Calculated properties

We ran r²SCAN+rVV10 on RbNbI$_{6}$ [C2/c, monoclinic] and found that its principal component of the electric field gradient at the rubidium site is 0.23 ×10²¹ V/m², its electric field gradient asymmetry η at the rubidium nucleus is 0.83, its Rb quadrupolar coupling magnitude is 0.728 MHz, its highest ν$_{NQR}$(Rb) is 0.403 MHz, its principal component of the electric field gradient at the niobium site is -1.00 ×10²¹ V/m² and its electric field gradient asymmetry η at the niobium nucleus is 0.97.
We ran r²SCAN+rVV10 on an antimony dopant on a molybdenum site (SbMo) in WMoS$_{2}$Te$_{2}$ [R3m, rhombohedral] (1 in every 4 substituted) (remark: doubtful: the moment doesn't fit the electron count, so bands are partly filled on this k-mesh) and found that its theoretical widest DOS gap near the Fermi level E$_{F}$ is 0.274 eV and its theoretical ε(lowest unoccupied) − ε(highest occupied) is 0.000 eV.